Computed values

When trigonal Fr2HfF6 (francium hafnium fluoride) (space group P-3m1) is calculated with DFT-PBEsol (remark: without LO-TO splitting), the maximum zone-center phonon frequency (no LO-TO splitting) is 569 cm^-1. We ran DFT-PBEsol on cubic intermetallic LiScAuGa (space group F-43m) (remark: without LO-TO splitting) and found that its maximum zone-center phonon frequency (no LO-TO splitting) is 366 cm^-1. When rhombohedral BiInCl6 (bismuth indium chloride) (space group R-3) is calculated with vdW-DF-cx (remark: without LO-TO splitting), the maximum zone-center phonon frequency (no LO-TO splitting) is 281 cm^-1. When hexagonal Sn2S (tin sulfide) (space group P63/mmc) is calculated with DFT-PBEsol (remark: without LO-TO splitting), the maximum zone-center phonon frequency (no LO-TO splitting) is 150 cm^-1. When orthorhombic HfCl3Br (space group Pmn21) is calculated with optB88-vdW (remark: without LO-TO splitting), the maximum zone-center phonon frequency (no LO-TO splitting) is 387 cm^-1. We ran DFT-PBEsol on hexagonal Zr4GaN2S (space group P-6m2) (remark: without LO-TO splitting) and found that its maximum zone-center phonon frequency (no LO-TO splitting) is 534 cm^-1. When hexagonal Dy3FeGaS7 (dysprosium iron gallium sulfide) (space group P63) is calculated with DFT-r2SCAN (remark: without LO-TO splitting), the maximum zone-center phonon frequency (no LO-TO splitting) is 391 cm^-1. When Sc2Si2O7 (space group P21/c) is calculated with DFT-PBEsol (remark: without LO-TO splitting), the maximum zone-center phonon frequency (no LO-TO splitting) is 1179 cm^-1.